First-principles data

tungsten boride (W2B3) [#44] by r2SCAN → B_0 342 GPa
Au-Ag-Sn compound Au3AgSn3 [#148] by PBEsol → B_0 67 GPa
manganese hafnium titanium nitride (MnHfTi4N5) [#129] by r2SCAN → B_0 231 GPa
yttrium ruthenium tin silicide (Y2Ru5SnSi2) [#127] by r2SCAN → B_0 179 GPa
Co-Ru-Ga compound Co2Ru3Ga3 [#160] by r2SCAN → B_0 202 GPa
La-Cu-Ga compound La2CuGa3 [#25] by r2SCAN → B_0 70 GPa
BaY2F8 [C2/m] by r2SCAN → B_0 89 GPa
scandium monocarbide (ScC) [#62] by r2SCAN → B_0 162 GPa